Calculated properties

LaH2 in P-62m by r²SCAN -> D_calc 5.56 g cm⁻³, energy relative to competing phases 170 meV atom⁻¹, cohesive energy 3.43 eV/atom, N(EF) 0.48 per eV per atom; vs measured: LaH2 (fcc, Fm-3m): density = 5.14 g/cm³
ErZnF5 in P21/m by r²SCAN -> formation energy per atom -3.63 eV/atom
Cs3VS4 in I-43m, gap: G0W0 by the Bethe-Salpeter equation (on r2SCAN's bands) -> Eb^BSE (lowest singlet exciton) 1.466 eV, energy difference ΔE between the lowest bright exciton and the lowest singlet state 213 meV, total oscillator strength density of the lowest-lying bright exciton 0.53 per nm³, oscillator strength of the first bright exciton along its strongest polarization direction 0.5 per nm³, ΔEST 259.5 meV
Cs2CaH4 in I4/mmm, tetragonal by r2SCAN+rVV10 -> calculated direct band gap 3.40 eV